We ran DFT-PBEsol on CO2 [P63/mmc] and found that its conventional cell volume (12 atoms) is 125.7 Å³.
When CaAg2Se2 [P-3m1] is calculated with vdW-DF-C09, the conventional cell volume is 113.5 Å³, the number of atoms in the cell is 5 and the volume per atom is 22.71 Å³.
When AlLaCa3As4 [P-43n] is calculated with DFT (r2SCAN), the conventional cell volume is 1891 Å³ and the number of formula units Z is 8.
We ran r2SCAN+rVV10 on C14H14F3NO3 [P-1] and found that its conventional cell volume is 630.0 Å³ and its number of atoms in the cell is 70.
When SrO2 [Pa-3] is calculated with hybrid DFT (HSE06), the conventional cell volume (12 atoms) is 190.5 Å³.
We ran vdW-DF3-opt1 on SnY6SiC2 [Fm-3m] and found that its conventional cell volume is 883.9 Å³ and its number of formula units Z is 4.
When AsPTe3 [Cm] is calculated with DFT (LDA), the conventional cell volume (Z = 4) is 533.8 Å³.
We ran vdW-DF2 on In2Ge2O7 [Fd-3m] and found that its conventional cell volume (Z = 8) is 1019 Å³.
We ran vdW-DF-C09 on Al4CuRh [P3m1] and found that its conventional cell volume (Z = 1) is 89.37 Å³ and its volume per atom is 14.90 Å³.
When ZnCu2Ba2O2S2 [I4/mmm] is calculated with MACE-MPA-0 (machine-learned potential), the conventional cell volume is 322.4 Å³ and the number of atoms in the cell is 18.
We ran DFT (r2SCAN) on Al7Sb5As2 [R3m] and found that its conventional cell volume (hexagonal axes, 42 atoms) is 1159 Å³ and its volume per atom is 27.59 Å³.
We ran r2SCAN+D3(BJ) on C9H8BrNO2 [P-1] and found that its conventional cell volume (Z = 2) is 428.0 Å³.
We ran DFT (r2SCAN) on Ca3SrN6 [Cm] and found that its conventional cell volume is 628.8 Å³ and its number of formula units Z is 4.
We ran MS-PBEl on NaScS2 [R-3m] and found that its conventional cell volume (hexagonal axes) is 247.8 Å³ and its number of formula units Z is 3.
We ran DFT (r2SCAN) on trirutile MgSb2O6 and found that its conventional cell volume is 201.8 Å³ and its number of formula units Z is 2.
When Mo6Os2Cs2O27 [P-3] is calculated with r2SCAN+U, the conventional cell volume is 785.9 Å³, the number of formula units Z is 1 and the volume per atom is 21.24 Å³.
We ran DFT (r2SCAN) on BiAuS2 [P-6m2] and found that its conventional cell volume is 111.6 Å³, its number of formula units Z is 1 and its volume per atom is 27.89 Å³.
We ran r2SCAN+D3(BJ) on β-GaSe and found that its conventional cell volume (8 atoms) is 196.3 Å³ and its volume per atom is 24.53 Å³.
When Al2SiC [R-3m] is calculated with DFT (r2SCAN), the conventional cell volume (hexagonal axes, 12 atoms) is 151.2 Å³ and the volume per atom is 12.60 Å³.
We ran DFT (r2SCAN) on TiVCoAl [F-43m] and found that its conventional cell volume (16 atoms) is 216.9 Å³.
When Al3Cu3Ru4 [C2/m] is calculated with DFT-PBEsol, the conventional cell volume (20 atoms) is 256.5 Å³.
We ran DFT-PBEsol on Mo3S4 [R-3] and found that its conventional cell volume (hexagonal axes, Z = 6) is 783.5 Å³.
We ran r2SCAN+rVV10 on ZnCd4S5 [R3m] and found that its conventional cell volume (hexagonal axes) is 1431 Å³ and its number of atoms in the cell is 60.
When rock-salt InSe [Fm-3m] is calculated with DFT (LDA), the conventional cell volume is 192.0 Å³, the number of atoms in the cell is 8 and the volume per atom is 23.99 Å³.